Calculated properties

With r²SCAN+rVV10, we obtain for hexagonal N1 Sr3 [P63/mcm, hexagonal] a V/N of 37 Å³ per atom.
With GGA-PBEsol, we obtain for monoclinic Cu1 La2 O6 Y1 [P2/m, monoclinic] a reciprocal of the direction-averaged inverse hole effective mass of 2.299 m₀ and a maximum zone-centre phonon frequency ω_max of the modelled cell of 634.9 cm-1.
Calculations on amorphous aluminum silicon yttrium oxide (Al0.43Si0.39Y0.18O1.695) with HSE (remark: a learned potential made the glass) yield a theoretical bandgap energy with band tails included of 5.831 eV.
With r²SCAN+rVV10, we obtain for monoclinic Ba2 La1 Se4 Sr1 [P2/m, monoclinic] a ΔH_f of -2.3 eV atom⁻¹.
With r²SCAN, we obtain for rhombohedral Cs1 Li2 Sb1 [R-3m, rhombohedral] a CBM effective mass of 0.27 m₀.
Calculations on tetragonal Sc1 Si2 Y2 [P4/mbm, tetragonal] with r²SCAN yield a mean imaginary dielectric constant ε₂ due to interband transitions at wavelengths of 800 to 2500 nm of 20.
Calculations on Cd substituting for Ga in a sheet of BiSb2GaSe6 (1 in 4) with HISS yield a theoretical widest DOS gap near the Fermi level E_F of 1.115 eV and a maximum local spin moment of 0.072 Bohr magnetons.
Calculations on Si covered by amorphous La0.7Ba0.3O1.35 with dielectric-dependent PBE0 (remark: a learned potential made the glass; this method failed its lab check) yield a theoretical insulator band gap of 4.658 eV.